Simulation summary

compound & symmetry & method & result \\
\hline
tetragonal FeO$_{6}$Sr$_{2}$Ta & P4/mmm, no. 123 & GGA-PBEsol & cell volume 123.5 Å³; number of atoms in the cell 10 \\
La2WO6 & Pbca & r²SCAN+rVV10 & unit cell volume 992.2 Å³; number of formula units Z 8 \\
tetragonal Cs$_{2}$HgS$_{4}$Sn & I$\bar{4}$2m, no. 121 & r²SCAN+rVV10 & volume of the unit cell (Z = 2) 478.1 Å³ \\
Hf2Sn3Se10 & C2/m & rev-vdW-DF2 & volume of the conventional unit cell (Z = 2) 777.0 Å³; volume per atom 25.90 Å³ \\
trigonal magnesium telluride & P$\bar{3}$m1, no. 164 & r²SCAN+D3(BJ) & unit cell volume 131.0 Å³; number of atoms in the cell 4 \\
orthorhombic AsCaMgPSr & Cmc2$_{1}$, no. 36 & PET-OMAD-S (machine-learned potential) & conventional cell volume 497.2 Å³; number of atoms in the cell 20 \\
orthorhombic Ge$_{3}$SnV$_{12}$ & Pmmm, no. 47 & r²SCAN & unit cell volume 219.5 Å³; number of formula units Z 1 \\
trigonal Mn$_{6}$SSe$_{4}$Te & P3m1, no. 156 & MACE-MPA-0 (machine-learned potential) & unit cell volume 325.0 Å³; number of formula units Z 1 \\
Ru2CoPdSi8 & R3m & GGA-PBE & conventional cell volume (hexagonal axes) 534.0 Å³; number of atoms in the cell 36; volume per atom 14.83 Å³ \\
monoclinic CdHgSe$_{3}$Zn & Cc, no. 9 & r²SCAN & cell volume V (Z = 4) 643.5 Å³ \\
β-magnesium molybdate & - & r²SCAN+U & volume of the conventional unit cell (Z = 8) 642.7 Å³ \\
monoclinic tungsten dioxydibromide & Cc, no. 9 & r²SCAN+D4 & volume of the unit cell (20 atoms) 449.2 Å³; volume per atom 22.46 Å³ \\